r2SCAN run on tetragonal CaPtZnSi₂ [I4̄m2] finished: cell volume (10 atoms) = 172.3 Å³, volume per atom = 17.23 Å³
HSE06 run on orthorhombic NbVB₂ [Amm2] finished: unit cell volume (8 atoms) = 80.86 Å³, volume per atom = 10.11 Å³
LDA run on trigonal InGa₃Al₄N₈ [P3m1] finished: unit cell volume = 180.6 Å³, number of formula units Z = 1
r2SCAN run on orthorhombic LiSm₂YTe₅ [Cmc2₁] finished: conventional cell volume = 1144 Å³, number of formula units Z = 4
PET-OMat-S+D3(BJ) (machine-learned potential) run on rhombohedral SbI3 [R-3] finished: unit cell volume (hexagonal axes) = 968.8 Å³, number of atoms in the cell = 24
r2SCAN run on Zr6Sn3C4 [P63/mmc] finished: cell volume (26 atoms) = 445.1 Å³
PET-OMat-S (machine-learned potential) run on orthorhombic SrMgSn [Pnma] finished: cell volume (12 atoms) = 359.3 Å³, volume per atom = 29.94 Å³
rev-vdW-DF2 run on Cd5Te3Se2 [R3m] finished: cell volume V (hexagonal axes, 30 atoms) = 981.0 Å³
PBE run on monoclinic InGaO₃ [Cm] finished: unit cell volume (20 atoms) = 250.1 Å³
PBE run on rhombohedral DyFe₁₂C₆ [R3̄m] finished: unit cell volume (hexagonal axes, Z = 3) = 536.4 Å³
PBEsol run on tetragonal RuPt₄Pd [P4/mmm] finished: cell volume V (6 atoms) = 87.77 Å³
r2SCAN+rVV10 run on TlSc4Se3 [P63/mmc] finished: conventional cell volume = 340.6 Å³, number of atoms in the cell = 16
HSE06 run on SrLaAg2Sn2 [P-3m1] finished: unit cell volume = 167.4 Å³, number of formula units Z = 1
r2SCAN run on Ag4AsPSe6 [Cm] finished: volume of the conventional unit cell (Z = 2) = 597.4 Å³
HISS+SOC run on orthorhombic YLuRu₄Ge₂Si₂ [Amm2] finished: cell volume (Z = 2) = 331.7 Å³, volume per atom = 16.58 Å³
BEEF-vdW run on monoclinic ordered Sr₀.₅Ca₀.₅Sn₂ [P2/m] finished: unit cell volume (6 atoms) = 199.7 Å³, volume per atom = 33.28 Å³
HISS run on tetragonal ScCoGa₅ [P4/mmm] finished: conventional cell volume (Z = 1) = 108.7 Å³, volume per atom = 15.53 Å³
r2SCAN+rVV10 run on monoclinic TlSrAsS₄ [P2₁/m] finished: unit-cell volume (Z = 2) = 367.9 Å³
PET-MAD-S 1.6 (machine-learned potential) run on trigonal PbZn₅SeTe₅ [P3m1] finished: cell volume (Z = 1) = 359.1 Å³
MACE-MPA-0 (machine-learned potential) run on trigonal OsCoNiSi₆ [P3m1] finished: unit cell volume (Z = 1) = 125.0 Å³, volume per atom = 13.88 Å³
PBEsol run on tetragonal Li₂MgSnTe₄ [I4̄] finished: unit-cell volume = 516.5 Å³, number of atoms in the cell = 16
SevenNet-0 (machine-learned potential) run on Cs3AgF4 [Immm] finished: unit-cell volume (Z = 2) = 420.1 Å³, volume per atom = 26.26 Å³
PBEsol run on monoclinic KNaZnO₂ [C2/c] finished: unit cell volume = 298.8 Å³, number of formula units Z = 4
rVV10 run on C10H10AuN2S8 [P-1] finished: volume of the unit cell = 816.8 Å³, number of atoms in the cell = 62